According to r²SCAN+rVV10, SmCsSiS₄ (P2₁2₁2₁, #19) has a Si–S nearest-neighbor distance of 2.10 Å, a Sm–S nearest-neighbor distance of 2.83 Å and a Cs–S nearest-neighbor distance of 3.43 Å.

At the GAM level, In₃Al₂P₂Bi₃ (R3m, #160) (at the lattice parameters of In₃Al₂P₂Sb₃) shows a theoretical band gap E_g of 0.0 eV.

According to r²SCAN+rVV10, Pa₃LiK₄S₈ (R3̄m, #166) has a N(E_F) with SOC of 0.40 per eV per atom.

At the DFT (r2SCAN) level, PuZn₃Cs₂F₁₂ (R3̄m, #166) shows an electron DOS mass m_de of 31 m_0, a conduction-band effective DOS at room temperature of 4.2e+21 per cm³, a gap to the next-higher conduction band in the same spin channel of 0.00 eV, an energy of the opposite-spin conduction band minimum above the CBM of 1.12 eV, a m_h* of 1.2 m_0 and an effective hole mass for density of states calculations of 3.1 m_0.

At the PBEsol+DMFT at 600 K with a fixed double counting, paramagnetic level, shandite-type Tl₂Pd₃S₂ shows a charge gap of the paramagnetic DMFT solution of 0.0 eV, a DMFT mass enhancement 1/Z of 1.07, a DMFT Sommerfeld coefficient per mole of formula units of 7.9 mJ/(mol K²), a largest instantaneous local magnetic moment along one axis from DMFT of 0.81 μB and a largest long-lived local moment along one axis in paramagnetic DMFT of 0.10 μB.

At the DFT (r2SCAN) level, β-ErH₂ shows a Drude plasma frequency of 5.02 eV, a Fermi velocity v_F (rms) of 7.36 ×10⁵ m/s and a figure of merit ρ_0λ of 14.5 ×10⁻¹⁶ Ω m².

According to DFT (r2SCAN), Pt₆Pd₅V (Cmmm, #65) has an absorptive part of the interband relative permittivity at 3 eV of 12 and an absorptive part of the interband relative permittivity at 5 eV of 4.5.

According to r²SCAN+rVV10, GaSr₃Na₃P₄ (P6₃mc, #186) (T = 300 K) has a 50% quantile of the κ_L-weighted phonon frequency distribution for a 100 nm grain size of 43 cm⁻¹ and a 90% quantile of the κ_L-weighted phonon frequency distribution for a 100 nm grain size of 150 cm⁻¹.

According to r²SCAN+rVV10 and r²SCAN, HfS₂ (R3̄m, #166) has a conduction-band Fröhlich electron–phonon coupling constant of 1.40, an electron-polaron binding energy E_b of 50 meV, a polaron-renormalized electron effective mass of 0.66 m_0, a hole–LO-phonon Fröhlich coupling α_h of 1.78, an E_bind of the hole polaron of 67 meV and a h⁺ polaron eff. mass of 1.2 m_0.

According to DFT-PBEsol, ZrPdCuIn (P42/mmc) has a mean density of states in a window of roughly ±0.4 eV centred on E_F of 0.432 states/eV per atom.

At the r²SCAN+rVV10 with HSE06 band edges level, HfO₂ (111) (Fm3̄m)/YVO₄ (100) (I4₁/amd) shows a hole barrier from the film into the substrate of 0.447 eV and an electron barrier from the substrate into the film of 1.43 eV.

According to DFT (r2SCAN), Ir₅NbTi₂ (Pbam, #55) has a N(E_F) with SOC of 0.52 per eV per atom and a SOC-corrected cohesive energy of 6.70 eV/atom.

At the DFT (r2SCAN) level, SnMgF₆ (R3̄, #148) shows a theoretical dE_g^dir/d ln V of -1.54 eV and a bulk modulus −V(∂P/∂V) of 17.1 GPa.

According to DFT (r2SCAN), a dilute B solute on N's site in rock-salt VN (Fm-3m) has an enthalpy of dissolution per solute atom at saturation of 1.59 eV and a misfit volume ΔV of 0.7 Å³ per solute atom.

According to G0W0 from r²SCAN, C₁₃H₇NF₄ (P1̄, #2) has a theoretical E_g,dir − E_g (G0W0, no excitonic effects) of 0.00 eV.

At the r²SCAN+rVV10 level, HgGdCsS₃ (Cmcm, #63) shows an electron DOS mass m_de of 0.39 m_0, a conduction-band effective DOS at room temperature of 6.1e+18 per cm³, a gap to the next-higher conduction band in the same spin channel of 0.44 eV, a m_h* of 1.4 m_0, an effective hole mass for density of states calculations of 1.9 m_0 and an effective density of states in the valence band at room temperature of 6.6e+19 per cm³.

At the r²SCAN+rVV10 level, C₇H₈Cl₃N (P2₁/c, #14) shows a volume of 11 A^3/atom.

At the DFT (r2SCAN) level, Co₃Pa (Pm3̄m, #221) shows a largest site-resolved magnetic moment of 0.80 μB, a magnetic polarization J of 0.32 T and an unsigned degree of spin polarisation at E_F of 76 %.

According to r²SCAN+SOC, V2Se3 (C2/c) has a m_orb(V) for M ∥ b of -0.024 μB.

At the DFT (r2SCAN) level, Ga₃Pt₄ScLa₂ (P4̄m2, #115) shows a Fermi-level DOS projected onto La 5d orbitals (per eV per La atom) of 0.79, a Fermi-level DOS projected onto La 4f orbitals (per eV per La atom) of 0.096, a Fermi-level DOS projected onto Sc 3d orbitals (per eV per Sc atom) of 0.66, a Fermi-level DOS projected onto Pt 5d orbitals (per eV per Pt atom) of 0.38, a Fermi-level DOS projected onto Ga 4s orbitals (per eV per Ga atom) of 0.042 and a Fermi-level DOS projected onto Ga 4p orbitals (per eV per Ga atom) of 0.48.

At the DFT (LDA) level, RbCsBr₂ (R3̄m, #166) (under 3 GPa pressure) shows a volume of 36 A^3/atom.

At the DFT (r2SCAN) level, InLa₂TlO₆ (P2₁/c, #14) shows a lanthanum 4f occupation number per atom of 0.2, a VBM-referenced center of mass of the occupied La 4f partial DOS of -1.50 eV, an indium 5s occupation number per atom of 0.5, a VBM-referenced center of mass of the occupied In 5s partial DOS of -4.73 eV, an indium 5p occupation number per atom of 0.7 and a VBM-referenced center of mass of the occupied In 5p partial DOS of -2.78 eV.

According to r²SCAN+U, CoMgPbF₆ (P3̄1c, #163) has an effective density of states in the valence band at room temperature of 1.9e+20 per cm³, a spacing between the uppermost valence band and the next one of like spin of 0.05 eV and an energy offset to the valence-band maximum of the other spin channel of 0.54 eV.

According to DFT (r2SCAN), antiperovskite AlCe₃N has a reflectivity (450 nm) of 40 %, a reflectivity (550 nm) of 56 %, a reflectivity (633 nm) of 59 % and a reflectivity (650 nm) of 59 %.